crystal, space group, method, result
InMnCaO4, "C2, #5", r2SCAN meta-GGA, volume of the conventional unit cell 330.1 Å³; number of atoms in the cell 28
TiPd3, I4/mmm, r2SCAN meta-GGA, volume of the conventional unit cell 118.7 Å³; number of atoms in the cell 8
10H-SiC, P3m1, HSE06 hybrid DFT, volume of the conventional unit cell 205.2 Å³; number of formula units Z 10
In4MnZnS8, "Cm, #8", r2SCAN+rVV10, volume of the conventional unit cell (28 atoms) 647.1 Å³; volume per atom 23.11 Å³
Y5Ge2Bi2, "Cmce, #64", r2SCAN+rVV10, volume of the conventional unit cell (Z = 4) 973.4 Å³
WRb2O2F4, "Cm, #8", r2SCAN meta-GGA, volume of the conventional unit cell 301.0 Å³; number of formula units Z 2
Rh4Nb4As3P, "Pm, #6", PET-MAD-S 1.6 (machine-learned potential), volume of the conventional unit cell 181.6 Å³; number of formula units Z 1; volume per atom 15.13 Å³
orthorhombic lanthanum iron oxide, -, r2SCAN+U, volume of the conventional unit cell (20 atoms) 244.4 Å³; volume per atom 12.22 Å³